La2NiSnO6 in R-3, 119Sn Mössbauer spectrum by DFT (r2SCAN) => δIS (Sn, rel. to CaSnO3 or SnO2) 0.17 mm/s, Sn quadrupole splitting -0.17 mm/s, electric field gradient (EFG) Vzz at tin nuclei 2.05 ×10²¹ V/m², (Vxx − Vyy)/Vzz at the Sn site 0.01
Al2BiSe4 in P4/nnc, F incorporated on the Se sublattice by hybrid DFT (HSE06) => trap level Et − Ev (−/+) 2.05 eV, trap depth Ec − Et (−/+) 0.97 eV
DyNd2Tl3Te6 in C2/m by r²SCAN+rVV10 => electron m* (∥ a) 0.40 mₑ, me*[010] 0.45 mₑ, electron effective mass perpendicular to the ab plane 3.8 mₑ
Ag2BaSiSe2S2 in C2 by DFT (r2SCAN) (remark: signs depend on the cell's orientation) => frequency-doubling coefficient d22 -10.6 pm/V, frequency-doubling coefficient d16 -7.81 pm/V, frequency-doubling coefficient d23 5.57 pm/V, frequency-doubling coefficient d14 -1.37 pm/V
PuAcSe2 in R-3m by r²SCAN+rVV10 => DOS at the Fermi level (SOC included) 0.96 per eV per atom
CoNiO3 in R3c by r²SCAN+U+rVV10 => D_calc 6.31 g/cm³, density of states at the Fermi level 0.112 per eV per atom
SnGe3Te4 in Pmn21 by r²SCAN+rVV10 (remark: has imaginary modes) => minimum phonon frequency (negative if imaginary) -41 cm-1, highest lattice vibrational frequency 173 cm-1, zone-center wavenumber νLO of the highest longitudinal mode 157 cm-1
InLa3Te2 in C2/m, temperature: 300 by hybrid DFT (HSE06) (remark: without scattering by electrons; metallic, and in good metals electrons carry most of the heat; the lattice part leaves out scattering by electrons, so may be too high) => largest eigenvalue of the κl tensor at room temperature (HSE06 + BTE) 12.41 W/(m·K), average isotopically pure lattice thermal conductivity at room temperature (BTE, HSE06) 11.08 W/(m·K), a-axis lattice thermal conductivity at room temperature (BTE, HSE06) 11.98 W/(m·K), κph,b (300 K, HSE06 BTE) 9.13 W/(m·K), BTE-predicted c-direction phonon thermal conductivity κph at room temperature in HSE06 12.06 W/(m·K)
CrLiRb2Br6 in P-3m1 by hybrid DFT (HSE06) => max. abs. magnetic moment per Cr atom (within atomic spheres) 2.92 μ_B
MnMg4Se5 in Cm by r²SCAN+rVV10 and HSE06 (remark: signs depend on the cell's orientation) => e11 0.23 C m⁻², e12 -0.09 C m⁻², e13 -0.14 C m⁻², e15 0.09 C m⁻², e24 -0.21 C m⁻², e26 -0.10 C m⁻²
BiCa2Cs2Sb in P4mm by DFT (r2SCAN) => non-SOC r2SCAN band gap 1.92 eV
AmSeS in P21/c by DFT (r2SCAN) => magnetization M 2.06 μ_B/atom
Yb2CuS2O14Te2 in P-1 by DFT (r2SCAN) => saturation magnetisation μ_0M_s 0.12 T
Mg5La4Ge6 in Cmc2_1 by DFT (r2SCAN) => small-sphere absorption in water over the 400–700 nm range 11 μm²/μm³, small-sphere absorption in water over the 700–1350 nm range 2.6 μm²/μm³
HfS2 (hafnium disulfide) in Fd-3m, Nb incorporated on the Hf sublattice by r²SCAN with HSE06 band edges => photoluminescence linewidth at room temperature for recombination of a valence-band hole with the defect in charge state 0 0.33 eV
GaZn2Ni3 in P4/mmm by DFT (r2SCAN) => interband imaginary permittivity ε″ at 3 eV 7.3, interband imaginary permittivity ε″ at 5 eV 8.5